Computed values

Q: What does DFT (r2SCAN) give for H6 Rb2 Ti1 [Fm3̄m]?
A: The volume of the unit cell (36 atoms) is 682.6 Å³ and the volume per atom is 18.96 Å³.

Task: estimate the PBE+D3(BJ) result for Hf1 Pt1 S4 [P2/m].
Answer: volume of the unit cell (Z = 1) 118.4 Å³

Task: estimate the DFT (PBEsol) result for As1 B1 In1 Sb1 [P4/mmm].
Answer: unit-cell volume 80.40 Å³, number of formula units Z 1 and volume per atom 20.10 Å³

Task: estimate the PET-OMat-S (machine-learned potential) result for BaPbV2Se6 [P-6m2].
Answer: unit cell volume (10 atoms) 247.7 Å³

Task: estimate the MACE-MPA-0 (machine-learned potential) result for Cd2 Mg1 O3 [P3m1].
Answer: volume of the conventional unit cell 92.11 Å³ and number of atoms in the cell 6

Q: What does MACE-MPA-0 (machine-learned potential) give for Ge1 S1 Sc2 [P3m1]?
A: The cell volume (Z = 2) is 154.8 Å³.

Q: What does DFT (PBEsol) give for Os1 P2 [Immm]?
A: The unit-cell volume (6 atoms) is 89.55 Å³.

Q: What does hybrid DFT (HSE06) give for Ga4Bi2SeS [I-4m2]?
A: The unit cell volume is 366.8 Å³, the number of formula units Z is 2 and the volume per atom is 22.92 Å³.

Q: What does PET-MAD-S 1.6 (machine-learned potential) give for SiGe7 [P3m1]?
A: The volume of the conventional unit cell is 180.5 Å³ and the number of atoms in the cell is 8.

Task: estimate the PET-OMat-S (machine-learned potential) result for alpha-LiMgN [F4̄3m].
Answer: volume of the unit cell 125.5 Å³ and number of atoms in the cell 12

Task: estimate the DFT (r2SCAN) result for Ba1 Hg1 Si1 Sr1 [F4̄3m].
Answer: unit-cell volume 509.3 Å³, number of atoms in the cell 16 and volume per atom 31.83 Å³

Task: estimate the HISS result for Pd3CuAg2O6 [P2/m].
Answer: unit cell volume 153.3 Å³ and number of atoms in the cell 12

Q: What does r2SCAN+rVV10 give for Cs4Rb2C32Te9 [Pmm2]?
A: The cell volume (Z = 1) is 979.5 Å³ and the volume per atom is 20.84 Å³.

Task: estimate the hybrid DFT (HSE06) result for Mn1 Ni4 Pd1 [F4̄3m] (remark: doubtful).
Answer: unit-cell volume (24 atoms) 299.3 Å³ and volume per atom 12.47 Å³

Task: estimate the DFT (LDA) result for Au2 Mg1 S4 Si1 [Pmn2₁].
Answer: volume of the unit cell 321.2 Å³, number of atoms in the cell 16 and volume per atom 20.08 Å³

Task: estimate the PET-OMat-S (machine-learned potential) result for Al1 Co3 Rh1 Ti3 [C222₁].
Answer: volume of the conventional unit cell 430.2 Å³ and number of atoms in the cell 32

Q: What does DFT (PBE) give for Ag1 Au1 Cu1 [I4mm]?
A: The cell volume V is 95.63 Å³, the number of formula units Z is 2 and the volume per atom is 15.94 Å³.

Task: estimate the DFT (PBEsol) result for Ta2MoGa [Fm-3m].
Answer: volume of the conventional unit cell 261.3 Å³ and number of formula units Z 4

Q: What does HSE06+D3 give for body-centered cubic Li?
A: The volume of the unit cell (2 atoms) is 36.60 Å³ and the volume per atom is 18.30 Å³.

Task: estimate the DFT (r2SCAN) result for Cu2 O4 Tl1 V1 [P4̄2₁c].
Answer: volume of the conventional unit cell (16 atoms) 256.6 Å³

Task: estimate the DFT (r2SCAN) result for Co3 Sn2 Zr2 [P4̄m2].
Answer: unit-cell volume (7 atoms) 119.1 Å³

Q: What does hybrid DFT (HSE06) give for Ba3 Fe2 Mg1 O9 [P3̄m1]?
A: The unit cell volume (15 atoms) is 184.4 Å³ and the volume per atom is 12.29 Å³.

Q: What does hybrid DFT (HSE06) give for Fe8Ga2AlZn [P-1]?
A: The cell volume (12 atoms) is 153.9 Å³.

Q: What does DFT (r2SCAN) give for Al1 B10 Ta4 [P6/mmm]?
A: The volume of the conventional unit cell (15 atoms) is 135.4 Å³.